DFT results

DFT (r2SCAN) predicts that Ba2Sr6IrPd (space group Fm-3m) has a number of electrons per f.u. not assigned to any atom of 0.44.